First-principles data

Sr2Am(PO4)2 [R-3m] by r²SCAN → magnitude of the spin contribution to the americium magnetic moment in the presence of SOC 6.26 μB, spin contribution to the total magnetic moment with SOC 6.87 μB per formula unit
SrZn₂As₂ [Pnma] by r²SCAN → volume per atom 21.9 A^3/atom